DFT results

According to PET-OMAD-S (machine-learned potential), Ru6Rh in R-3m has a cell volume (hexagonal axes) of 281.0 Å³ and a number of formula units Z of 3.

At the r2SCAN meta-GGA level, NaAgMoO4 in C2/m shows a cell volume V of 415.0 Å³, a number of atoms in the cell of 28 and a volume per atom of 14.82 Å³.